Crystal & Symmetry & System & Theory & Remark & Result \\
\hline
RaGe7P12 & R-3 & - & DFT (r2SCAN) & - & ΔE$_{hull}$ 0.0 meV per atom; cohesive energy per atom 3.68 eV/atom; density 4.15 g/cm3; energy of formation including the spin-orbit interaction -0.217 eV/atom \\
amorphous Si3N4 & - & V on Si's site, mean over sites & hybrid DFT (HSE06) & this method failed its lab check in oxides; a learned potential made the glass; the carrier often lies away from the defect & (−/2−) CTL above the VBM 3.36 eV; (−/2−) CTL below the CBM 0.84 eV \\